According to AMSET without the carriers' screening of phonons (r2SCAN's bands fitted to HSE06's, with spin-orbit coupling), Ag2ZnSnTe4 (I-4) has a Seebeck coefficient calculated with AMSET at 600 K and an electron concentration of 10¹⁹ cm⁻³ of -204 μV/K and an intrinsic electron–polar-phonon scattering rate at 600 K of 25.8 per ps.
According to AMSET without the carriers' screening of phonons (r2SCAN's bands fitted to HSE06's, with spin-orbit coupling), Sb2TeSe2 (Pnma, No. 62) (temperature: 600, bands: hse06, carriers: electrons, doping: 19) has a Seebeck coefficient calculated with AMSET at 600 K and an electron concentration of 10¹⁹ cm⁻³ of -369 μV/K.
According to AMSET without the carriers' screening of phonons (r2SCAN's bands fitted to HSE06's, with spin-orbit coupling), CdAlSbTe (R3m, No. 160) has a Seebeck coefficient calculated with AMSET at 600 K and an electron concentration of 10¹⁹ cm⁻³ of -141 μV/K, an intrinsic electron–polar-phonon scattering rate at 600 K of 28.8 per ps and a relative contribution of polar optical phonons to electron scattering in the pure crystal at 600 K of 93 %.